* Hf3TaC2N2 in P4/mmm, tetragonal: DFT (LDA) unit-cell volume 90.14 Å³, number of atoms in the cell 8